Simulation summary

tetragonal Ti2 Zn3 (P4/m) / DFT (r2SCAN) / total magnetic moment: 0.00 μB per formula unit
tetragonal Ag1 Hf1 Li2 Pd2 (P4/mmm) / DFT (r2SCAN) / total magnetic moment: 0.00 μB per formula unit
triclinic C1 Ge2 (P-1) / DFT (r2SCAN) / total magnetic moment: 0.00 μB per formula unit
CsCeCdSe3 (Cmcm) / B3LYP (remark: in its own antiferromagnetic order) / total magnetic moment: 0.00 μB per formula unit
tetragonal Bi1 F5 Mn1 Sr3 (P4/nmm) / DFT (r2SCAN) / total magnetic moment: 0.00 μB per formula unit
tetragonal Hf1 N4 V2 Zr1 (P4/mmm) / rVV10 (remark: another spin order may be lower) / total magnetic moment: 2.38 μB per formula unit
monoclinic Ga1 Sb1 Se1 (Pm) / DFT (r2SCAN) / total magnetic moment: 0.00 μB per formula unit
rhombohedral Fe8 Hf3 Zr1 (R3m) / hybrid DFT (HSE06) (remark: another spin order may be lower) / total magnetic moment: 15.99 μB per formula unit
La2Co7 (R-3m) / DFT (r2SCAN) / total magnetic moment: 9.66 μB per formula unit
rhombohedral Cu1 O6 Y1 Zr2 (R-3m) / DFT (r2SCAN) / total magnetic moment: 0.00 μB per formula unit
tetragonal Bi2 Gd1 La1 Pt2 (P-4m2) / DFT (r2SCAN) (remark: another spin order may be lower) / total magnetic moment: 7.02 μB per formula unit
tetragonal Co1 Ni4 Ru3 (P4/mmm) / DFT (r2SCAN) (remark: doubtful: the cell isn't fully relaxed; another spin order may be lower) / total magnetic moment: 4.11 μB per formula unit
trigonal O2 Pu2 Te1 (P-3m1) / PBEsol+U+SOC (remark: another spin order may be lower) / total magnetic moment: 9.31 μB per formula unit
rhombohedral F6 Fe1 Li1 Pd1 (R3) / r2SCAN+U / total magnetic moment: 3.00 μB per formula unit
tetragonal H4 Li3 Na1 (P4/mmm) / DFT (r2SCAN) / total magnetic moment: 0.00 μB per formula unit
monoclinic Ir5 La8 Sr1 (C2/m) / DFT (r2SCAN) / total magnetic moment: 0.00 μB per formula unit
trigonal As1 Ho3 S1 Se1 (P3m1) / r2SCAN+rVV10 (remark: 4f moments left out) / total magnetic moment: 0.00 μB per formula unit
tetragonal Cr2 O6 V1 (P42/mnm) / r2SCAN+U / total magnetic moment: 5.00 μB per formula unit
orthorhombic Co2 In3 La7 (Cmmm) / DFT (r2SCAN) / total magnetic moment: 0.00 μB per formula unit
monoclinic Ir5 Mn1 (P2/m) / vdW-DF-C09 (remark: other calculations of this phase find no net moment) / total magnetic moment: 1.84 μB per formula unit
orthorhombic Lu1 Pt1 Zn1 (Pnma) / DFT (PBEsol) / total magnetic moment: 0.00 μB per formula unit
cubic Cu1 Te8 Zr4 (F-43m) / DFT (r2SCAN) / total magnetic moment: 0.00 μB per formula unit
Sc2In4O9 (P-3c1) / r2SCAN+U / total magnetic moment: 0.00 μB per formula unit
triclinic Ca4 Lu2 O7 (P-1) / DFT (r2SCAN) / total magnetic moment: 0.00 μB per formula unit